DFT results

Crystal  Space group  Method  Maximum thickness-shear electromechanical coupling coefficient k² [%]  Maximum clamped-film piezoelectric constant e31,f [C/m2]  Energy harvesting figure of merit in the optimum orientation [GPa]
In2AlAsSe3  Cm  r²SCAN+rVV10 and r²SCAN  2.6  0.24  0.63